According to LDA, rock-salt sodium chloride (Fm-3m, cubic) has a cell length a of 5.463 Å. In experiments on it, a = 5.58 Å (fcc, 0 K, extrapolated from room temperature to static limit, zero-point motion removed).